Simulation summary

PBE gives Ta₃ReB₄ (Immm, no. 71) a volume per atom of 12 Å3/atom. PBE+D3(BJ) predicts that a sheet of MoSSe (P63mc) (4 layers) has a cleavage energy E_cl of 0.7 J/m². r2SCAN predicts that Al₃N₂P (P3m1, no. 156) has a volume per atom of 13 Å3/atom. r2SCAN predicts that CeNi4B (P6/mmm) has a bulk modulus B_0 of 169 GPa. Experiment gives LaO2H (monoclinic, P21/m) a density of 5360 kg/m³. r²SCAN+rVV10 predicts that LaO₂H (I4/mcm, no. 140) has a calculated density of 6.27 g/cm³, a decomposition energy (negative if stable) of 220 meV atom⁻¹ and an E_coh per atom of 5.67 eV per atom. PET-OMAD-S (machine-learned potential) predicts that Pd2CuIn (P-6m2) has a bulk modulus B_0 of 131 GPa. Experiment gives Pb2OF2 (P42/nmc) a density of 8.16 g/cm³ (single crystal, measured density). r²SCAN+rVV10 predicts that Pb₂OF₂ (P4₂/mcm, no. 132) has a calculated density of 7.80 g/cm³, a decomposition energy (negative if stable) of 26 meV atom⁻¹ and an E_coh per atom of 4.20 eV per atom. MACE-MPA-0 (machine-learned potential) gives B2AlN3 (I-4m2) a volume per atom of 7 Å3/atom. PET-MAD-S 1.6 (machine-learned potential) predicts that Nb2MoCN2 (P3m1) has a C44 of 183.2 GPa, a ν_VRH of 0.215, a polycrystalline P-wave velocity of 7.989 km s⁻¹, a v_t (polycrystal) of 4.814 km s⁻¹ and a θ_D^el of 716.6 K. LDA predicts that BeZnS₂ (P3m1, no. 156) (+2% uniaxial strain along [0001], other dimensions held) has a harmonic average of the effective mass of holes over crystal directions of 0.522 mₑ, an elastic strain energy of 3.833 meV atom⁻¹ and a uniaxial tensile stress (negative in compression) of 3.934 GPa. r²SCAN+rVV10 gives NaIrS₂ (P3̄m1, no. 164) a calculated density of 6.57 g/cm³, a decomposition energy (negative if stable) of -60 meV atom⁻¹ and an E_coh per atom of 4.56 eV per atom. r2SCAN predicts that LaB2C6 (Cmmm) has a volume per atom of 12 Å3/atom. PBEsol gives MoTaW2 (P4/mmm) a ρ_0λ averaged over transport directions of 9.866 10⁻¹⁶ Ω m², a product of resistivity and electron mean free path in the ab plane of 9.966 10⁻¹⁶ Ω m², a c-axis resistivity scaling figure of merit (ρ_0λ) of 9.672 10⁻¹⁶ Ω m², a ν_VRH of 0.305, a polycrystalline P-wave velocity of 5.206 km s⁻¹ and a v_t (polycrystal) of 2.757 km s⁻¹. r2SCAN predicts that CsOsF₆ (R3̄, no. 148) has a bulk modulus B_0 of 14 GPa. r2SCAN gives ZnSi2As2 (P2221) a total magnetic moment per atom of 0.0 μB per atom. EAM (force field) gives AgCuAl (P3m1) (remark: without LO-TO splitting) a highest-frequency Γ mode without LO–TO splitting of 260 cm-1. r2SCAN predicts that ZnRhF6 (R-3) (remark: the magnetic order is undecided) has a total magnetic moment per atom of 0.1 μB per atom. r2SCAN gives FeCo₂Ir (Fm3̄m, no. 225) a site magnetic moment (max.) of 3.13 μ_B, a spontaneous magnetization of 1.90 T, a magnitude of the spin polarisation of the Fermi-level density of states of 67 % and an E(lowest non-FM order) − E(FM) of 262 meV per magnetic atom. r2SCAN gives SrGa₂O₄ (P2₁, no. 4) a calculated density of 4.77 g/cm³, a decomposition energy (negative if stable) of 7 meV atom⁻¹ and an E_coh per atom of 5.14 eV per atom. r2SCAN predicts that Cs₇PdP₂ (Cmcm, no. 63) has a volume per atom of 73 Å3/atom. HSE06 with spin-orbit coupling gives TiIrP (F-43m) a computed band-gap energy of 1.7 eV. r2SCAN predicts that YZrO₂N (Pna2₁, no. 33) has a calculated density of 5.75 g/cm³ and an E_coh per atom of 7.13 eV per atom. HSE06 predicts that AuScO₂ (R3̄m, no. 166) has a computed smallest direct band-gap energy E_g,dir of 2.91 eV. r²SCAN+D4 gives BiSI (P4/mmm, no. 123) a minimum VB1–VB2 splitting over states near the VBM of 0.08 eV, a m_h* along the lightest direction of 0.66 mₑ, a hole effective mass in the heaviest direction of 0.95 mₑ, an energy separation between the highest and second-highest valence bands at the VBM k-point of 0.08 eV and a max(m_e*, m_h*) over all directions of 0.95 mₑ.